First-principles data

osmium sesquisilicide (Pbcn, No. 60), 189Os Mössbauer parameters by r²SCAN => average isomer shift relative to a ¹⁸⁹Ir source 0.56 mm/s